According to r2SCAN meta-GGA, Pt2TiIn [Pmmn] has a distance between the nearest platinum and titanium atoms of 2.75 Å and a distance between the nearest platinum and indium atoms of 2.81 Å.
At the r2SCAN meta-GGA level, Mn₃Pd₄Zn [I4/mmm, No. 139] shows a distance between the nearest manganese and palladium atoms of 2.67 Å and a distance between the nearest palladium and zinc atoms of 2.67 Å.